Computed values

C₁₂H₁₆Br₄CuN₂ in P-1, #2
functional: r2SCAN+rVV10
electrons per atom (filled shells, N 2p): 3.4
band centre from the valence band top (filled shells, N 2p): -7.42 eV
electrons per atom (filled shells, H 1s): 0.6
band centre from the valence band top (filled shells, H 1s): -6.18 eV
electrons per atom (filled shells, Cu 3d): 9.4
band centre from the valence band top (filled shells, Cu 3d): -1.92 eV

K₃CdZn₂F₉ in P-3m1, #164
functional: r2SCAN
electrons per atom (filled shells, F 2p): 5.8
band centre from the valence band top (filled shells, F 2p): -2.62 eV

TlHfPS₅ in P-1, #2
functional: r2SCAN+rVV10
electrons per atom (filled shells, Tl 6s): 2.0
band centre from the valence band top (filled shells, Tl 6s): -3.63 eV
electrons per atom (filled shells, Tl 6p): 0.8
electrons per atom (filled shells, Hf 5d): 2.6
electrons per atom (filled shells, P 3p): 2.8
electrons per atom (filled shells, S 3p): 4.5

CsTlCeBr6 in P-31c
functional: r2SCAN+rVV10
electrons per atom (filled shells, Ce 4f): 1.0
band centre from the valence band top (filled shells, Ce 4f): -0.83 eV
electrons per atom (filled shells, Br 4p): 5.3
band centre from the valence band top (filled shells, Br 4p): -1.27 eV

Y2MoO4(SeO3)2 in P-1
functional: r2SCAN
electrons per atom (filled shells, Y 4d): 1.1
band centre from the valence band top (filled shells, Y 4d): -3.53 eV
electrons per atom (filled shells, Mo 4d): 3.4
band centre from the valence band top (filled shells, Mo 4d): -4.41 eV
electrons per atom (filled shells, Se 4p): 2.1
band centre from the valence band top (filled shells, Se 4p): -4.93 eV

La₁₂GaSi₅ in Immm, #71
functional: r2SCAN
electrons per atom (filled shells, Ga 4p): 2.3
band centre from the Fermi level (filled shells, Ga 4p): -1.00 eV
electrons per atom (filled shells, Si 3p): 2.8
band centre from the Fermi level (filled shells, Si 3p): -2.13 eV

Mn₅SiB₂ in I4/mcm, #140
functional: r2SCAN
electrons per atom (filled shells, Mn 3d): 5.9
band centre from the Fermi level (filled shells, Mn 3d): -2.46 eV
electrons per atom (filled shells, Si 3p): 3.1
band centre from the Fermi level (filled shells, Si 3p): -4.30 eV
electrons per atom (filled shells, B 2p): 2.7
band centre from the Fermi level (filled shells, B 2p): -4.58 eV

NiAuSn₂ in P-3m1, #164
functional: r2SCAN
electrons per atom (filled shells, Ni 3d): 8.9
band centre from the Fermi level (filled shells, Ni 3d): -1.99 eV
electrons per atom (filled shells, Au 5d): 9.6
band centre from the Fermi level (filled shells, Au 5d): -5.26 eV
electrons per atom (filled shells, Sn 5s): 1.6
band centre from the Fermi level (filled shells, Sn 5s): -7.51 eV